Simulation summary

Al2Si [P4/nmm] was studied in GGA-PBEsol, where its unit cell volume equals 97.40 Å³ and its number of formula units Z equals 2. Within HISS, Co2HfSi2 [Fmmm] is found to have a unit cell volume (20 atoms) of 255.5 Å³ and a volume per atom of 12.78 Å³. Y3Ni2BeB6 [Cmmm] was studied in r²SCAN, where its conventional cell volume equals 547.2 Å³ and its number of formula units Z equals 4. Within r²SCAN, trigonal BiSe2Y3 [P-3m1, #164] is found to have a volume of the unit cell of 157.7 Å³ and a number of formula units Z of 1. Within r²SCAN, monoclinic AsK2S3Tl [Cm, #8] is found to have a cell volume V of 395.8 Å³, a number of formula units Z of 2 and a volume per atom of 28.27 Å³. Within GGA-PBEsol, trigonal HgMgSe2 [P3m1, #156] is found to have a unit cell volume of 441.8 Å³ and a number of formula units Z of 4. Gd2GaHf3N3 [C2/m] was studied in r²SCAN, where its unit cell volume equals 576.0 Å³ and its number of formula units Z equals 4. zinc-blende CdTe [F-43m, #216] was studied in PET-OMAD-S (machine-learned potential), where its unit cell volume (Z = 4) equals 274.1 Å³.